Computed values

crystal & symmetry & method & result \\
\hline
Pb3S2Te & P-3m1 & AM05 & cell volume V 170.1 Å³; number of formula units Z 1 \\
BaZrSi2O7 & C2 & rigid-ion Morse (force field) & cell volume V 296.2 Å³; number of atoms in the cell 22; volume per atom 13.46 Å³ \\
BaAl$_2$ZrO$_6$ & R32 & LAK & cell volume V (hexagonal axes, Z = 3) 332.5 Å³ \\
In$_3$P$_2$Sb & P-4m2 & GGA-PBEsol & cell volume V 338.9 Å³; number of atoms in the cell 12 \\